Calculated properties

Formula & Space group & System & Theory & Result \\
\hline
KFe(NO3)(PO4) & P-1 & - & r2SCAN+U & mean spins with what they induce (Fe) 5 μB \\
Hf2O8SiSn & Cmm2, No. 35 & - & BEEF-vdW & shear modulus (Hill average) 111.3 GPa; Young's modulus (Hill average) 283.1 GPa; Poisson's ratio (Hill average) 0.272; longitudinal speed of sound in a polycrystal 6.826 km/s; transverse speed of sound in a polycrystal 3.820 km/s \\
As2PtSc6Se3 & C2/m, No. 12 & - & r²SCAN & wavelength (dip in reflectance) 600 nm; reflectance (dip in reflectance) 28 % \\
MgNi4O8 & R-3m & at 600 K & r2SCAN+U & frequency below which heat is carried in 100 nm grains (50%) 125 cm-1; frequency below which heat is carried in 100 nm grains (90%) 344 cm-1 \\